First-principles data

When trigonal Ni₃₁Si₁₂ (P321) is calculated with BLYP, the unit-cell volume (Z = 1) is 498.8 Å³.
We ran LDA on monoclinic C₂HgN₂Se₂ (P2₁/c) and found that its conventional cell volume is 274.2 Å³ and its number of atoms in the cell is 14.
We ran r²SCAN+rVV10 on orthorhombic Ba₂YbInSe₅ (Cmc2₁) and found that its cell volume (36 atoms) is 1060 Å³.
When monoclinic Zn₆MoWN₈ (Pm) is calculated with r2SCAN, the unit-cell volume is 195.1 Å³, the number of atoms in the cell is 16 and the volume per atom is 12.19 Å³.